Simulation summary

r2SCAN+rVV10 with HSE06 band edges gives an Al monovacancy (V_Al) in tetragonal In3AlSb4 (I-42m, #121) a (2−/3−) triple acceptor level above the valence band of 0.58 eV and a (2−/3−) triple acceptor level below the conduction band of 0.25 eV. hybrid DFT (HSE06) predicts that Ca on Al's site next to Zr on Al's site in α-Al2O3 (R-3c) has a (−/2−) double acceptor level above the valence band of 7.78 eV and a (−/2−) double acceptor level below the conduction band of 0.33 eV. r2SCAN with HSE06 band edges predicts that a S monovacancy (V_S) in orthorhombic Ga3Al2P3S3 (Pmm2, #25) (site 1b at 0 0.5 0.22) (remark: further charges may be stable) has a (2+/0) transition level above the valence band of 0.50 eV and a (2+/0) transition level below the conduction band of 2.17 eV. r2SCAN with HSE06 band edges predicts that interstitial Sc in Sc11Nb3O24 (P1) has a (3+/2+) triple donor level above the valence band of 3.38 eV and a (3+/2+) triple donor level below the conduction band of 1.14 eV. hybrid DFT (HSE06) predicts that H at an interstitial site (H_i) in orthorhombic ErCuS2 (Pnma, #62) (remark: 4f levels left out) has a (+/−) transition level above the valence band of 1.59 eV and a (+/−) transition level below the conduction band of 1.07 eV. r2SCAN with HSE06 band edges predicts that H at an interstitial site (H_i) in monoclinic OsSbSe (P2_1/c, #14) has a (+/0) donor level above the valence band of 1.33 eV, a (+/0) donor level below the conduction band of 0.46 eV, a (0/−) acceptor level above the valence band of 1.35 eV and a (0/−) acceptor level below the conduction band of 0.44 eV. r2SCAN with HSE06 band edges predicts that an O self-interstitial (O_i) in hexagonal scandium(III) selenite (P6_3/m, #176) has a (0/2−) transition level above the valence band of 3.77 eV and a (0/2−) transition level below the conduction band of 1.94 eV. hybrid DFT (HSE06) gives a S-for-O substitution (S_O) in monoclinic tungstia (P2_1/c, #14) (site 4e at 0.25 0.18 0.49) (remark: further charges may be stable) a (4+/0) transition level above the valence band of 2.23 eV and a (4+/0) transition level below the conduction band of 0.85 eV.